{"formula": "Ag2BeSiTe4", "sg": "I-4, #82", "xc": "r2SCAN+rVV10", "frequency increase Δω of the highest Raman mode on a linear contraction of 1% [cm^-1]": 23.2}